{"compound": "Cr3SnN", "space_group": "Pm-3m", "method": "r2SCAN+SOC", "magnetic moment per atom [μ_B/atom]": 0.00}
{"compound": "WMoSe4", "space_group": "Cmm2", "system": "Se on Mo's site", "method": "HSE06 hybrid DFT", "(0/+) thermodynamic transition level above the valence band edge [eV]": 0.30, "(0/+) thermodynamic transition level below the conduction band edge [eV]": 1.20, "(-/0) thermodynamic transition level above the valence band edge [eV]": 0.71, "(-/0) thermodynamic transition level below the conduction band edge [eV]": 0.79, "(2-/-) thermodynamic transition level above the valence band edge [eV]": 1.36, "(2-/-) thermodynamic transition level below the conduction band edge [eV]": 0.14}
{"compound": "tetragonal O3SrZr", "system": "Li dopant on a Sr site", "method": "r2SCAN with HSE06 band edges", "remark": "further charges may be stable; The perfect crystal gains by a distortion that a defect or a carrier set off in another calculation, so it is probably unstable at 0 K, and these numbers are for the undistorted form", "unpaired electron count at charge +1": 0.00, "unpaired electron count at charge 0": 1, "unpaired electron count at charge -1": 0.00}
{"compound": "Nb2S4Se2W", "space_group": "P3m1", "system": "+1.5% biaxial strain in the (0001) plane", "method": "rev-vdW-DF2", "atomic volume [Å^3/atom]": 20.8}
{"compound": "InNbO4", "space_group": "Cmcm", "method": "r2SCAN meta-GGA", "5s-projected electron count per In site in the occupied bands": 0.5, "band center ε_5s − E_VBM of occupied In states [eV]": -4.95, "5p-projected electron count per In site in the occupied bands": 0.7, "band center ε_5p − E_VBM of occupied In states [eV]": -3.27, "4d-projected electron count per Nb site in the occupied bands": 2.6, "band center ε_4d − E_VBM of occupied Nb states [eV]": -2.93}
{"compound": "hexagonal MoP", "system": "+3% biaxial strain in the (11-20) plane, other dimensions held", "method": "r2SCAN meta-GGA", "lowest optical phonon frequency at Γ (imaginary shown as negative) [cm⁻¹]": 346.8}
{"compound": "Au2O(SeO3)2", "space_group": "Pba2", "method": "r2SCAN and r2SCAN+rVV10", "ion-clamped dielectric constant": 5.09, "ionic permittivity": 2.23, "index of refraction (n)": 2.26, "birefringence": 0.534, "normal-incidence reflectance below the band gap": 0.149, "electronic part of the polarisability (α_el) [Å³ per formula unit]": 21.6}
{"compound": "Mn2PaTe6Tl3", "space_group": "C2/m", "method": "r2SCAN+rVV10 shifted to the HSE06 gap", "zero-frequency electronic refractive index": 3.39, "ion-clamped dielectric constant": 11.5, "n(589 nm)": 3.44, "zero-frequency electronic birefringence Δn(0)": 0.129, "refractive-index anisotropy at 589 nm": 0.626, "direct absorption onset at α = 1 μm⁻¹ [eV]": 1.62}
{"compound": "Ca2Cu4Ga3Ni", "space_group": "P-4m2", "method": "r2SCAN meta-GGA", "bare Drude plasma energy [eV]": 5.76, "smallest principal value of unscreened ħω_p [eV]": 4.29, "ħω of the lowest plasmon [eV]": 13.18, "negative of the ratio of the real to the imaginary part of the permittivity at 633 nm": 1.1, "solar-weighted absorptance of an optically thick sample [%]": 26, "visible transmittance T_vis at a film thickness of 10 nm [%]": 33}
{"compound": "GaPd2Cu", "space_group": "Fm-3m", "method": "HSE06 hybrid DFT", "lowest optical phonon frequency at Γ (imaginary shown as negative) [cm⁻¹]": 138.3}
{"compound": "Ho5N6Y", "space_group": "C2/m", "method": "r2SCAN meta-GGA", "d_NN(Ho–N) [angstrom]": 2.42, "d_NN(Y–N) [angstrom]": 2.44}
{"compound": "Sr2ScO3", "space_group": "I4mm", "method": "r2SCAN meta-GGA", "enthalpy of formation [eV/atom]": -3.05}
{"compound": "VIr2Al8", "space_group": "Immm", "method": "r2SCAN meta-GGA", "N(E_F) with SOC [per eV per atom]": 0.14, "cohesive energy E_c including the spin-orbit interaction [eV/atom]": 4.82}
{"compound": "CaCu4Ge", "space_group": "F-43m", "method": "r2SCAN meta-GGA", "electric field gradient V_zz at Ca [×10²¹ V/m²]": 0.00, "electric field gradient V_zz at Cu [×10²¹ V/m²]": -6.07, "asymmetry parameter of the electric field gradient at Cu": 0.00, "modulus of the copper nuclear quadrupole coupling e²Qq/h [MHz]": 32.3, "Cu NQR frequency ν_NQR (highest line) [MHz]": 16.1, "electric field gradient V_zz at Ge [×10²¹ V/m²]": 0.00}
{"compound": "Al3Co2Fe", "space_group": "P4/mmm", "method": "r2SCAN meta-GGA", "bulk modulus [GPa]": 160}
{"compound": "In0.875Al0.125As0.3125Sb0.6875/Cd0.3125Mg0.6875S0.125Te0.875 on MgS0.1875Te0.8125(110)", "method": "HSE06 + spin-orbit coupling", "remark": "this method failed a lab check: barrier for electrons", "band offset CBM(Cd0.3125Mg0.6875S0.125Te0.875) − CBM(In0.875Al0.125As0.3125Sb0.6875) [eV]": 0.983}
{"compound": "Ag2GeIn2Se6", "space_group": "Cc", "system": "holes", "method": "HSE06 + spin-orbit coupling", "Seebeck coefficient S at T = 300 K and doping concentration 1e+18 cm⁻³ [uV/K]": 530, "Seebeck coefficient S at T = 300 K and doping concentration 1e+19 cm⁻³ [uV/K]": 336, "Seebeck coefficient S at T = 300 K and doping concentration 1e+20 cm⁻³ [uV/K]": 170, "Seebeck coefficient S at T = 300 K and doping concentration 1e+21 cm⁻³ [uV/K]": 73}
{"compound": "Ag3F8Zr", "space_group": "Pm-3m", "method": "r2SCAN meta-GGA", "d_NN(Zr–F) [angstrom]": 2.14, "d_NN(Ag–F) [angstrom]": 2.44}
{"compound": "AuGaMg2Se4", "space_group": "I-42m", "method": "r2SCAN+rVV10", "m_e* [mₑ]": 0.15}
{"compound": "inverse trirutile Cr2WO6", "space_group": "P42/mnm", "method": "HSE06 hybrid DFT", "theoretical min. direct gap [eV]": 3.08}
{"compound": "ClLaSe", "space_group": "F-43m", "method": "evGW@r2SCAN", "remark": "doubtful: the result may have an error that comes from the set-up or the analysis", "photon energy at which the absorption coefficient reaches 10 μm⁻¹ [eV]": 6.389, "reflectance at 589 nm [%]": 12.17, "n(589 nm)": 2.071, "n(193 nm)": 3.494, "extinction coefficient at 193 nm": 0.198}
{"compound": "SrZn2(AsO4)2", "space_group": "P21/c", "system": "N on O's site, site 4e at 0.28 0.63 0.0, in the growth that favours it most", "method": "r2SCAN with HSE06 band edges", "defect formation enthalpy with the Fermi energy at midgap [eV]": 3.62}
{"compound": "AlBiCdTe", "space_group": "R3m", "method": "r2SCAN + spin-orbit coupling", "remark": "The undoped crystal's own electrons and holes change the coefficient by 10 μV/K or more up to 10¹⁸ per cm³ at 300 K, up to 10¹⁹ at 600 K and up to 10¹⁹ at 900 K, and the second set's often at heavier doping and lower temperature too. Those values, of which some even have their sign reversed, hang on the gap, and on giving electrons and holes the same relaxation time. r2SCAN can close a real gap. HSE06 gives these bands a gap of 0.08 eV", "intrinsic thermopower at 300 K [uV/K]": -31, "intrinsic thermopower at 600 K [uV/K]": -44, "intrinsic thermopower at 900 K [uV/K]": -52}
{"compound": "Ba4O12Sc3Tc", "space_group": "Im-3m", "method": "HSE06 hybrid DFT", "theoretical E_g [eV]": 1.43}
{"compound": "Ca5Al6O14", "space_group": "Cmc21", "method": "r2SCAN meta-GGA", "electron effective mass along [010] [mₑ]": 0.44, "electron effective mass m_e* along the a direction [mₑ]": 0.45, "m_e* along c [mₑ]": 0.48}
{"compound": "Al2Ba3Sn2(011) slab", "space_group": "Immm", "system": "terminated by half a layer of Ba, with Ba and Sn beneath", "method": "r2SCAN meta-GGA", "workfunction [eV]": 2.10}
{"compound": "ordered Hf0.75Zr0.25", "space_group": "P63/mmc", "method": "r2SCAN meta-GGA", "perceptual lightness L*": 81, "a* value": -4, "CIELAB b*": 0.00, "C* (CIELAB color)": 4}
{"compound": "AgGaSrZn", "space_group": "R3m", "method": "DFT (PBEsol)", "lowest optical phonon frequency at Γ (imaginary shown as negative) [cm⁻¹]": 52.28, "phonon contribution to the basal-plane electrical resistivity at 300 K [μΩ·cm]": 22.23, "c-axis resistivity due to electron-phonon scattering at 300 K [μΩ·cm]": 83.11, "electron-phonon coupling constant λ": 0.617, "average distance an electron travels between collisions at 300 K [nm]": 5.352}
{"compound": "VPd9Ga2", "space_group": "P4/mmm", "method": "r2SCAN meta-GGA", "relative change in magnetic moment per unit volumetric strain, (dM/M)/(dV/V)": 3.20, "modulus of hydrostatic compression [GPa]": 177}
{"compound": "F8In2Mn", "space_group": "C2/m", "method": "r2SCAN+U and HSE06", "ion-clamped dielectric constant": 2.29, "ionic permittivity": 5.15, "index of refraction (n)": 1.51, "birefringence": 0.058, "normal-incidence reflectance below the band gap": 0.042, "electronic part of the polarisability (α_el) [Å³ per formula unit]": 10.6}
{"compound": "cubic perovskite KO3Ta", "system": "+2% biaxial strain in the (110) plane, other dimensions held", "method": "HSE06 hybrid DFT", "m_e* [mₑ]": 0.41, "experimental value": "unstrained KO3Ta (perovskite, Pm-3m): electron mass = 0.8 m_e (density-of-states, Seebeck coefficient)"}
{"compound": "CdMg2Se3", "space_group": "Cc", "system": "interstitial Se, in the growth that favours it most", "method": "r2SCAN+rVV10 with HSE06 band edges", "energy of formation for net charge +2 with the electron chemical potential at the VBM [eV]": 0.47, "energy of formation for net charge +1 with the electron chemical potential at the VBM [eV]": 1.09, "energy of formation for net charge 0 with the electron chemical potential at the VBM [eV]": 1.73, "energy of formation for net charge -1 with the electron chemical potential at the VBM [eV]": 4.46, "energy of formation for net charge -2 with the electron chemical potential at the VBM [eV]": 7.37}